When Ra3ThHg4 in P4/mmm is calculated with PBEsol, the magnetic moment is 0.00 Bohr magnetons per atom.